First-principles data

Formula & Method & Remark & Result \\
\hline
cubic KBr (110)/orthorhombic KO (110) interface, coincidence cell 2 & r2SCAN+rVV10 & - & work of separation 0.588 J/m²; shortest distance across 2.50 Å; interface dipole 0.877 eV \\
tetragonal TiAl (101)/orthorhombic Gd3GaO6 (110) interface & r2SCAN+rVV10 & this method failed a lab check: work of separation & work of separation 1.83 J/m² \\
tetragonal ZnP2 (001)/tetragonal Zr3GeO8 (001) interface & r2SCAN+rVV10 & - & work of separation 0.83 J/m²; shortest distance across 2.10 Å; interface dipole 0.02 eV \\
monoclinic ScNbO4 (110)/orthorhombic RbO (001) interface, coincidence cell 2 & r2SCAN+rVV10 & - & work of separation 0.241 J/m²; shortest distance across 3.03 Å; interface dipole 2.06 eV \\
hexagonal YGa2 (0001)/cubic InAs (111)A interface & r2SCAN+rVV10 & this method failed a lab check: work of separation & work of separation 2.23 J/m² \\
cubic BaF2 (110)/half-Heusler DyNiSb (110) interface & r2SCAN+rVV10 & - & work of separation 1.09 J/m²; shortest distance across 2.17 Å; interface dipole -1.38 eV \\
rhombohedral BaTiF6 (11-20)/orthorhombic Ba2ZnAs2 (010) interface & r2SCAN+rVV10 & - & work of separation 0.444 J/m²; shortest distance across 2.69 Å; interface dipole 1.71 eV \\
cubic TiC (100)/fcc Cu (100) interface, coincidence cell 2 & r2SCAN+rVV10 & - & work of separation 2.37 J/m²; shortest distance across 2.03 Å; contact potential -0.0282 eV \\